Computed values

1. Y3Si5/Ga2AsSb(001): r2SCAN with HSE06 band edges (remark: this method failed a lab check: a barrier's change between two contacts on one III–V crystal; this method failed a lab check: a barrier's change between two nitrides or other such compounds on Si or Ge) electron barrier -0.24 eV, hole barrier 0.65 eV
2. YZrCu2Al2 in P-6m2: r2SCAN lowest optical phonon at the zone centre (negative if imaginary) 92.30 cm⁻¹